Computed values

monoclinic Cs2TlCu2Cl6 (C2/m) was studied in r2SCAN+rVV10, where its sizes of spin moments (with spin-orbit coupling, Cu) equals 0.32 μB and its net spin moment (with spin-orbit coupling) equals 1.00 μB per formula unit.

Within PBEsol, monoclinic Ti8C2N (C2/m) is found to have a density of states within about 0.4 eV of the Fermi level of 0.909 states/eV per atom.

Within r2SCAN+rVV10, 26.7La2O3-51.9TiO2-21.5Al2O3 glass (mol%) (remark: a learned potential made the glass) is found to have a density of 4.751 g/cm³, a Young's modulus of 103.300 GPa, a mean coordination of the cations of 5.820, a mean bond length of 2.171 Å and a formation energy of -3.495 eV/atom.

Within r2SCAN+U+rVV10, NiI2F2 (Cmmm) is found to have a width of hyperbolic range of 1.02 eV and a mean interband ε2 from 800 to 2500 nm of 5.6.

a hexagonal Y2Ni3Cu(10-10) slab (P63/mmc) (13.2 Å film) was studied in PBEsol, where its density of states within about 0.2 eV of the Fermi level equals 0.679 states/eV per atom.

Within r2SCAN+rVV10, rhombohedral BaCaS2 (R-3m) (remark: without LO-TO splitting) is found to have a highest zone-center phonon of 253 cm⁻¹.

Within r²SCAN, orthorhombic CaMgSnO4 (Imma) is found to have an isochoric specific heat at 298 K of 0.546 J/(g K).

Within r2SCAN+rVV10, Si0.87Al0.13O0.337N1.066 glass (remark: a learned potential made the glass) is found to have a density of 2.950 g/cm³, a Young's modulus of 213.454 GPa, a mean coordination of the cations of 4.028, a mean bond length of 1.739 Å and a formation energy of -1.485 eV/atom.

Within r2SCAN with HSE06's opening, amorphous SiO2/largely crystalline HfO2 with a layer of Sc oxide at 3.6×10¹⁴ cations/cm² (remark: a learned potential made the glass; this method failed its lab check) is found to have a calculated slab gap of 5.075 eV.

monoclinic Sr2Pt2In (C2/c) was studied in r²SCAN (remark: metallic, and in good metals electrons carry most of the heat), where its bulk over shear modulus equals 2.30, its longitudinal sound speed equals 3.45 km/s, its transverse sound speed equals 1.81 km/s, its mean sound speed equals 2.02 km/s, its Debye temperature equals 206 K and its minimum lattice thermal conductivity equals 0.46 W/(m K).

orthorhombic MgZr3O (Cmcm) was studied in r²SCAN, where its volume equals 19 Å³ per atom.

rhombohedral Np2H4S (R-3m) was studied in r²SCAN, where its energy above hull equals 47 meV/atom, its cohesive energy equals 3.99 eV/atom, its density equals 9.39 g/cm³ and its formation energy with spin-orbit coupling equals -0.952 eV/atom.

monoclinic Mg6IrPt5 (P2/m) was studied in r²SCAN, where its mean Bader basin volume (Mg) equals 5.0 Å³, its mean Bader basin volume (Ir) equals 25.9 Å³ and its mean Bader basin volume (Pt) equals 25.5 Å³.

Hf2WSi2Ge (Cmmm) was studied in PBEsol (remark: doubtful: it relaxed to a cell whose proportions differ from the given one's by over 8%; without LO-TO splitting), where its highest zone-center phonon equals 346 cm⁻¹.

trigonal CaMg2AsP (P3m1) (at 300 K) was studied in r²SCAN, where its lattice thermal conductivity equals 5.9 W/(m K), its isotopically pure lattice thermal conductivity equals 6.0 W/(m K), its lattice thermal conductivity in 100 nm grains equals 4.2 W/(m K), its lattice thermal diffusivity equals 3.5 mm²/s, its isochoric heat capacity equals 1.68 MJ/(m³ K) and its heat capacity weighted anharmonic linewidth percent of frequency equals 1.1.

trigonal InTiS2 (P3m1) was studied in r2SCAN+rVV10, where its calculated band gap equals 0.0 eV.

Within r2SCAN+U, Cu3FeGaRh3O9 (P3m1) is found to have a volume of 11 Å³ per atom.

monoclinic Ag2Ga2GeO6 (C2/m) was studied in r²SCAN, where its elastic constant (C11) equals 256 GPa, its elastic constant (C12) equals 88.9 GPa, its elastic constant (C13) equals 37.6 GPa, its elastic constant (C22) equals 258 GPa, its elastic constant (C23) equals 48.2 GPa and its elastic constant (C33) equals 290 GPa.

monoclinic Sr5N2Se2 (C2/m) was studied in r2SCAN+rVV10, where its formation energy equals -1.4 eV per atom.

hexagonal TaMnGe (P-62m) was studied in r²SCAN, where its formation energy equals -0.3 eV per atom.

Within r2SCAN+rVV10, an orthorhombic Ba2InAlSe5(010) slab (Cmc21) (terminated by In over Se) is found to have a surface energy of 0.6 J/m².

triclinic RuV3S6 (P-1) was studied in HSE06, where its calculated gap of one spin equals 1.46 eV.

Within r²SCAN, orthorhombic Ta5NbW6 (Immm) is found to have a states at the Fermi level per eV per atom of its element (Ta 5d) of 0.52, a states at the Fermi level per eV per atom of its element (Nb 4d) of 0.49 and a states at the Fermi level per eV per atom of its element (W 5d) of 0.76.

monoclinic Zr3TiCo3 (C2/m) was studied in r²SCAN, where its elastic constant (C11) equals 150 GPa, its elastic constant (C12) equals 112 GPa, its elastic constant (C13) equals 118 GPa, its elastic constant (C22) equals 179 GPa, its elastic constant (C23) equals 108 GPa and its elastic constant (C33) equals 186 GPa.